Computed values

Q: What does r2SCAN give for Zr$_{2}$CP [P6$_{3}$/mmc]?
A: The reflectance at 450 nm is 45 %, the reflectance at 550 nm is 40 %, the reflectance at 633 nm is 41 % and the reflectance at 650 nm is 42 %.

Q: What does r2SCAN give for Ba$_{3}$Zn$_{4}$Al$_{2}$ [C2/m]?
A: The reflectance at 450 nm is 47 %, the reflectance at 550 nm is 49 %, the reflectance at 633 nm is 56 % and the reflectance at 650 nm is 56 %.

Q: What does r2SCAN give for C14 FeBe2 [P63/mmc]?
A: The reflectance at 450 nm is 54 %, the reflectance at 550 nm is 56 %, the reflectance at 633 nm is 57 % and the reflectance at 650 nm is 58 %.

Task: estimate the r2SCAN result for Sr$_{5}$Ge$_{2}$Si [I4/mcm].
Answer: reflectance at 450 nm 51 %, reflectance at 550 nm 47 %, reflectance at 633 nm 40 % and reflectance at 650 nm 39 %

Q: What does r2SCAN give for CeBeH$_{5}$ [Imm2]?
A: The reflectance at 450 nm is 24 %, the reflectance at 550 nm is 22 %, the reflectance at 633 nm is 22 % and the reflectance at 650 nm is 22 %.

Task: estimate the r2SCAN result for Lu$_{2}$OsAg [Fm$\bar{3}$m].
Answer: reflectance at 450 nm 46 %, reflectance at 550 nm 47 %, reflectance at 633 nm 54 % and reflectance at 650 nm 57 %

Q: What does r2SCAN give for Sc$_{3}$RuPt$_{2}$Ga$_{3}$ [P$\bar{6}$2m]?
A: The reflectance at 450 nm is 46 %, the reflectance at 550 nm is 43 %, the reflectance at 633 nm is 47 % and the reflectance at 650 nm is 46 %.

Task: estimate the r2SCAN result for SrPdZn2Sn [Imm2].
Answer: reflectance at 450 nm 59 %, reflectance at 550 nm 64 %, reflectance at 633 nm 61 % and reflectance at 650 nm 61 %